Within r²SCAN+DMFT at 600 K, barium vanadium trisulfide (BaVS3) in Cmcm (double counting: following, bands: r2scan, kelvin: 600) is found to have a magnetic-ion contribution to the states at the poorer edge of that gap of 0.00 %.